First-principles data

Within r2SCAN+rVV10, TiSnF6 (R-3) is found to have a net moment per formula unit of 0.00 μB.

Within PBE, AlTaTi$_{2}$ (Fm-3m) is found to have a net magnetic moment of 0.00 μB per formula unit.

RbNaTe (P4/nmm) was studied in HSE06+D3, where its magnetic moment equals 0.00 μB per formula unit.

Within HISS, AgPtMn$_{2}$ (F222) (remark: another spin order may be lower) is found to have a magnetic moment of 9.29 μB per formula unit.

pyrochlore Sn$_{2}$Nd$_{2}$O$_{7}$ was studied in r2SCAN (remark: 4f moments left out), where its net magnetic moment equals 0.00 μB/formula unit.

Within r2SCAN, RuPdCa$_{2}$O$_{6}$ (C2/m) is found to have a net magnetic moment per formula unit of 2.0 μB.

Sn$_{7}$Pt$_{4}$Sb$_{6}$ (R3) was studied in PBE, where its net moment per formula unit equals 0.00 μB.

Within r2SCAN, AlNiSi (F-43m) is found to have a net moment per formula unit of 0.00 μB.

Within r2SCAN, CuSnB$_{2}$O$_{6}$ (P-1) is found to have a magnetic moment of 0.00 μB/formula unit.

GaNaTe₂ (I4/mcm) was studied in r2SCAN+rVV10, where its magnetic moment equals 0.00 μB/formula unit.

Within r2SCAN+rVV10, BaSb$_{2}$ (P2$_{1}$/m) is found to have a net moment of 0.00 μB/formula unit.

Within r2SCAN+U, Mn$_{2}$KO$_{4}$ (P2$_{1}$/m) is found to have a total magnetic moment per formula unit of 0.00 μB.